At the HSE06, as a correction to r2SCAN+rVV10 level, the Ga₄Zn₁₁HgS₁₆Cl₄(001) surface in P4̄, No. 81 shows a surface ionisation energy by HSE06 at the most stable face of 8.76 eV and a surface electron affinity by HSE06 of 6.02 eV.